Simulation summary

Calculations on monoclinic KNO<sub>2</sub> (potassium nitrite) (Cm) with r2SCAN yield a hole mass (at 17° from [101]) of 1.8 m_e, a hole mass (at 14° from [10−1]) of 8.5 m_e and a hole mass (along b) of 19 m_e.